monoclinic Ca2N2Br (C2/c) / r²SCAN / width of the photon-energy range with hyperbolic dispersion: 1.67 eV / mean imaginary part of the interband dielectric function from 800 to 2500 nm: 1.4
Mo9Se11 (P63/m), at 600 K / r²SCAN (remark: metallic, and in good metals electrons carry most of the heat; the lattice part leaves out scattering by electrons, so may be too high) / lattice contribution to the thermal conductivity: 1.1 W m⁻¹ K⁻¹ / isotope-pure lattice thermal conductivity (LTC): 1.1 W m⁻¹ K⁻¹ / κ_L at 100 nm grain size: 0.82 W m⁻¹ K⁻¹ / lattice thermal diffusivity: 0.64 mm²/s / C_V per unit volume: 1.69 MJ/(m³ K) / specific-heat-weighted anharmonic phonon linewidth in percent of frequency: 3.6
tetragonal NiInTeO6 (P42nm) / r2SCAN+U / elastic modulus c11: 206 GPa / elastic modulus c12: 148 GPa / elastic modulus c13: 109 GPa / elastic modulus c33: 359 GPa / elastic modulus c44: 16.1 GPa / elastic modulus c66: 133 GPa
monoclinic HgAl2Cl8 (C2/c) / r2SCAN+rVV10 / E_hull: 31 meV per atom / energy of cohesion: 3.25 eV per atom / density ρ: 3.09 g/cm^3 / SOC-corrected formation energy: -1.546 eV per atom
monoclinic Be2ZnCd5S8 (C2) / r²SCAN / computed minimum direct band gap: 2.284 eV
γ-Bi2MoO6, T = 300 K / r²SCAN / a-axis lattice thermal conductivity: 1.8 W m⁻¹ K⁻¹ / lattice thermal conductivity along the b axis: 1.1 W m⁻¹ K⁻¹ / lattice thermal conductivity along the c axis: 2.1 W m⁻¹ K⁻¹
monoclinic C9H13N5O5 (P21) / r2SCAN+rVV10 / N 2p electron count per atom (filled states): 3.5 / centre of gravity of the occupied N 2p states with respect to the top of the valence band: -5.02 eV
monoclinic C2H5Cu2N5O5S (P21/c) / HSE06 / largest absolute integrated magnetization in any Cu atomic sphere: 0.74 μB
monoclinic LaIrF7 (P21/c) / r²SCAN / electron DOS mass m_de: 36 m0 / N_c at 300 K: 5.5e+21 cm⁻³ / energy distance to the next-lowest conduction band with the same spin orientation: 0.00 eV / m_h: 24 m0 / density of states effective mass of holes: 18 m0 / effective DOS N_v (T = 300 K): 1.9e+21 cm⁻³
tetragonal ZrRh2Ir (P4/mmm) / r²SCAN / bulk modulus: 249 GPa
monoclinic Ba3Sr2Si2N6 (C2/c), conduction electrons / r2SCAN + spin-orbit coupling / S (600 K, doping 1e+18 cm⁻³): -503 μV K⁻¹ / S (600 K, doping 1e+19 cm⁻³): -307 μV K⁻¹ / S (600 K, doping 1e+20 cm⁻³): -130 μV K⁻¹ / S (600 K, doping 1e+21 cm⁻³): -48 μV K⁻¹
Ba2MnPt3Sb4 (P-4m2) / r2SCAN+rVV10 / N(E_F) including spin-orbit coupling: 0.37 per eV per atom